{"formula": "Cu₂BaO₂", "sg": "I4₁/amd", "xc": "r2SCAN", "bulk modulus B_0 [GPa]": 76}
{"formula": "Tc₆Ti₂Mn₃Cu₃Ca₂O₂₄", "sg": "P2", "xc": "r2SCAN+U", "theoretical E_g (direct) [eV]": 0.26}
{"formula": "defect chalcopyrite ZnAl₂Te₄(100) with a cubic AlP(100) overlayer", "xc": "r2SCAN+rVV10", "minimum interfacial distance [Å]": 2.26}
{"formula": "TiNi₂Ge", "sg": "P6₃/mmc", "xc": "r2SCAN", "crystal density [g/cm^3]": 7.65, "energy above the convex hull of competing phases [meV per atom]": 44, "cohesive energy [eV per atom]": 5.01, "DOS at the Fermi level [per eV per atom]": 0.80}
{"formula": "Al₂Os₂LuB", "sg": "P4/mmm", "xc": "HSE06", "mean atomic volume [Å³/atom]": 15.6}
{"formula": "Pd₅SrAs₂", "sg": "Immm", "xc": "r2SCAN", "elastic modulus c11 [GPa]": 141, "elastic modulus c12 [GPa]": 77.3, "elastic modulus c13 [GPa]": 82.8, "elastic modulus c22 [GPa]": 215, "elastic modulus c23 [GPa]": 87.3, "elastic modulus c33 [GPa]": 156}
{"formula": "Cu₂BeCl₄", "sg": "I4̄2m", "case": "16 GPa", "xc": "HSE06", "frequency of the lowest Γ-point optical mode (negative values denote imaginary frequencies) [cm-1]": 53.89}
{"formula": "TiMgLa₂O₆(010) slab", "sg": "P2₁/c", "xc": "r2SCAN+rVV10", "surface energy σ [J m-2]": 1.49}